(211) Na₃CuTa₄O₁₂ surface [P4₂/nmc] by DFT (r2SCAN) (remark: perhaps lowered by a distortion) => surface energy 1.35 J m⁻²
LaMg4Ag2 [P42/mnm], (110) surface by DFT (r2SCAN) => surface energy 0.95 J m⁻²
tin tungstate (SnWO₄) [Pnna], (100) surface, top layer 2 O, then 2 O and W by DFT (r2SCAN) => surface energy 0.40 J m⁻²
(10-13) CrHfSbO₆ surface [P-31c] by r2SCAN+U => surface energy 1.59 J m⁻²
(122) In₃AsSe₃ surface [Pmm2] by r2SCAN+rVV10 => surface energy 0.61 J m⁻²
(10-11) Zr₄O surface [R-3], top layer Zr, then Zr, Zr, O, Zr, Zr, Zr and O by DFT (r2SCAN) => surface energy 1.96 J m⁻²
(2-1-13) Cs₈Ga₂₇Sb₁₉ surface [R3] by r2SCAN+rVV10 (remark: may be polar) => surface energy 0.67 J m⁻²
Mn3Fe [Pmmm], (013) surface by r2SCAN+rVV10 => surface energy 2.23 J m⁻²
(010) NbMo₄ surface [Fmmm], film thickness 6.7 Å by N12 (remark: doubtful: it includes the strain energy of another functional's geometry) => surface energy 3.07 J m⁻²
(110) IrNi₄Zn₅ surface [P4/mmm], film thickness 8.3 Å by DFT (r2SCAN) (remark: doubtful: it includes the strain energy of another functional's geometry) => surface energy 1.70 J m⁻²
(103) Mn₄CuGe surface [P4/mmm] by DFT (r2SCAN) => surface energy 1.49 J m⁻²
Hg3BeSe4 [I-42m], (110) surface by r2SCAN+rVV10 => surface energy 0.38 J m⁻²
Zr5Sb3S [P63/mcm], (0001) surface, ending in half a plane of Zr2S over Zr3Sb3 by DFT (r2SCAN) => surface energy 1.16 J m⁻²
(1-10) Cd(H₂PO₃)₂·H₂O surface [P-1], top layer H (out of HO), then H, O (out of HO) and O by r2SCAN+rVV10 => surface energy 0.30 J m⁻²
magnesium gallium selenide (MgGa₂Se₄) [R-3m], (0001) surface by r2SCAN+rVV10 => surface energy 0.12 J m⁻²
(100) Tl₅BiTe₄ surface [C2/m], film thickness 9.6 Å by DFT (r2SCAN) => surface energy 0.13 J m⁻²
Cr3B2 [Cmmm], (131) surface, no spin by DFT (r2SCAN) => surface energy 3.45 J m⁻²
(10-11) PbSn₁₅S₃₂ surface [R-3m] by DFT (r2SCAN) => surface energy 0.37 J m⁻²
(101) olivine-type lithium manganese arsenate surface by r2SCAN+U => surface energy 0.68 J m⁻²
(001) Sc₂Rh₃Ga₉ surface [C2/c] by DFT (r2SCAN) => surface energy 1.45 J m⁻²
(101) MgY₈S₄ surface [I4/m], film thickness 7.3 Å by PET-OMAD-S (machine-learned potential) => surface energy 1.06 J m⁻²
CsZnF3 [P63/mmc], (10-10) surface by DFT (r2SCAN) => surface energy 0.48 J m⁻²
RhPdGa [I4mm], (110) surface, 12.3 Å film by DFT-PBEsol => surface energy 1.69 J m⁻²
(0001) Hf₃Ge₂B₄ surface [P-3m1] by DFT (r2SCAN) => surface energy 0.63 J m⁻²
(001) Sc₄Se₃S₂ surface [C2/m] by r2SCAN+rVV10 => surface energy 0.73 J m⁻²
(100) ZnInNO surface [Pca2₁], film thickness 14.7 Å by DFT (r2SCAN) => surface energy 1.25 J m⁻²
beryllium oxide (BeO) [P4₂/mnm], (110) surface, top layer half a plane of Be₂O₂, then Be by DFT (r2SCAN) => surface energy 1.53 J m⁻²
(100) CdInAlS₄ surface [I-4] by r2SCAN+rVV10 => surface energy 0.70 J m⁻²
(0001) CuBi₂Sb₂ surface [R-3m] by r2SCAN+D4 => surface energy 0.28 J m⁻²
(001) YBiTe surface [Pnma] by r2SCAN+rVV10 => surface energy 0.65 J m⁻²
(100) Pt₅P₂ surface [C2/c], top layer P, then Pt by DFT (r2SCAN) => surface energy 1.08 J m⁻²
(10-17) KNbTe₂ surface [R-3m] by DFT (r2SCAN) (remark: perhaps lowered by a distortion) => surface energy 0.27 J m⁻²